First-principles data

According to r²SCAN+rVV10, TaInAsSe [P3m1] has a volume of the unit cell (4 atoms) of 91.76 Å³ and a volume per atom of 22.94 Å³.

At the PET-OMat-S (machine-learned potential) level, Ni₃InAl₂ [P4/mmm] shows a volume of the unit cell of 79.21 Å³ and a number of formula units Z of 1.

At the DFT-PBEsol level, SrCaBiBr [R3m] shows a volume of the conventional unit cell (hexagonal axes, Z = 3) of 408.8 Å³.

According to GAM, PtRuCu₂Al₆ [P3m1] has a conventional cell volume of 155.0 Å³ and a number of formula units Z of 1.

According to DFT-r2SCAN, U₃Zr₅N₈ [R3̄m] has a unit cell volume (hexagonal axes) of 622.6 Å³ and a number of formula units Z of 3.

According to r²SCAN+U, beta-copper(II) pyrovanadate [C2/c] has a volume of the conventional unit cell of 587.4 Å³ and a number of formula units Z of 4.

According to DFT-r2SCAN, BaMn₂SiP [I4mm] has a unit cell volume (Z = 2) of 212.9 Å³ and a volume per atom of 21.29 Å³.

According to DFT-r2SCAN, Mo₄BSi [P4/mcc] has a volume of the unit cell (12 atoms) of 159.1 Å³ and a volume per atom of 13.26 Å³.

According to PET-MAD-S 1.6 (machine-learned potential), GeTe₃ [P4/mmm] has a unit cell volume (4 atoms) of 119.5 Å³.

According to vdW-DF3-opt2, ZrTiNi₆ [Cmmm] has a conventional cell volume of 195.1 Å³ and a number of formula units Z of 2.

At the DFT-r2SCAN level, pentatitanium trisilicide [I4/mcm] shows a unit-cell volume of 484.8 Å³, a number of atoms in the cell of 32 and a volume per atom of 15.15 Å³.

According to DFT-PBE, Ni₂CuSn [P6̄m2] has a volume of the unit cell of 62.47 Å³, a number of formula units Z of 1 and a volume per atom of 15.62 Å³.

At the DFT-r2SCAN level, calcium titanium oxide [R3̄] shows a unit cell volume (hexagonal axes, Z = 6) of 363.0 Å³ and a volume per atom of 12.10 Å³.

According to PET-OMat-S (machine-learned potential), LaNiGa₃ [I4mm] has a unit-cell volume (Z = 2) of 190.7 Å³ and a volume per atom of 19.07 Å³.

At the DFT-PBE level, barium titanium oxide [Amm2] shows a unit-cell volume (10 atoms) of 135.0 Å³.

According to DFT-r2SCAN, In₄AlP₂As₃ [Cm] has a unit cell volume of 522.4 Å³ and a number of formula units Z of 2.